Simulation summary

cubic TiNi7 (Fm-3m), vanadium substitutional on Ti, 1 in 4 | PBEsol+DMFT | maximum long-time d-shell magnetic moment in the paramagnetic phase: 0.288 μ_B | maximum instantaneous local moment of a d shell: 1.927 μ_B
hexagonal Ba2PtCoSb2 (P-6m2) | PBEsol+DMFT | maximum long-time d-shell magnetic moment in the paramagnetic phase: 1.778 μ_B | maximum instantaneous local moment of a d shell: 1.880 μ_B
Ta3Mo (P4/nmm) | PBEsol+DMFT | maximum long-time d-shell magnetic moment in the paramagnetic phase: 0.110 μ_B | maximum instantaneous local moment of a d shell: 1.716 μ_B | quasiparticle mass renormalization: 1.030
orthorhombic CrMnSb2O8 (Cmmm), neutral Cr-on-Sb antisite (Cr_Sb), 24-atom cell | PBEsol+DMFT (remark: not the ground state) | maximum long-time d-shell magnetic moment in the paramagnetic phase: 3.009 μ_B | maximum instantaneous local moment of a d shell: 3.161 μ_B
trigonal HfRh2As2 (P-3m1) | PBEsol+DMFT | maximum long-time d-shell magnetic moment in the paramagnetic phase: 0.048 μ_B | maximum instantaneous local moment of a d shell: 1.195 μ_B | quasiparticle mass renormalization: 1.072
orthorhombic LaCoNi (Imma) | PBEsol+DMFT | maximum long-time d-shell magnetic moment in the paramagnetic phase: 0.419 μ_B | maximum instantaneous local moment of a d shell: 1.492 μ_B | quasiparticle mass renormalization: 1.778
orthorhombic Mo2Au (Fmmm) | PBEsol+DMFT | maximum long-time d-shell magnetic moment in the paramagnetic phase: 0.107 μ_B | maximum instantaneous local moment of a d shell: 1.762 μ_B | quasiparticle mass renormalization: 1.108
orthorhombic CoSn (Cmcm) | PBEsol+DMFT | maximum long-time d-shell magnetic moment in the paramagnetic phase: 0.258 μ_B | maximum instantaneous local moment of a d shell: 1.393 μ_B | quasiparticle mass renormalization: 1.522